* rubidium mercury fluoride (RbHgF5) (C2/m): r2SCAN minimum mercury–fluorine bond distance d_min 1.93 Å, minimum rubidium–fluorine bond distance d_min 2.79 Å
* VNi9Zn2 (P4/mmm): r2SCAN nearest-neighbour spacing d(Ni–Ni) 2.46 Å, minimum vanadium–nickel bond distance d_min 2.46 Å, minimum nickel–zinc bond distance d_min 2.49 Å
* magnesium zinc cobalt oxide (Mg14ZnCoO16) (P4/mmm): r2SCAN+U minimum magnesium–oxygen bond distance d_min 2.08 Å, minimum cobalt–oxygen bond distance d_min 2.11 Å, minimum zinc–oxygen bond distance d_min 2.11 Å
* Rb-K-Zn-Sn compound RbK3Zn2Sn2 (Pm): r2SCAN minimum zinc–tin bond distance d_min 2.59 Å, minimum potassium–tin bond distance d_min 3.69 Å, nearest-neighbour spacing d(K–K) 3.72 Å, minimum rubidium–potassium bond distance d_min 3.72 Å